DFT results

1. La3Pt2NiIn3 in P-62m: GGA-PBEsol volume of the unit cell 203.7 Å³, number of formula units Z 1
2. CsAuHg in P4/nmm: r2SCANh volume of the unit cell 214.3 Å³, number of atoms in the cell 6
3. ordered Sn2.5Si0.5Pb2 in R3m: SevenNet-l3i5 (machine-learned potential) (remark: doubtful: it relaxed to a cell whose proportions differ from the given one's by over 8%) volume of the unit cell (hexagonal axes, 30 atoms) 1102 Å³
4. Ni8In3AuZn4 in Immm: GGA-PBEsol volume of the unit cell 418.9 Å³, number of atoms in the cell 32, volume per atom 13.09 Å³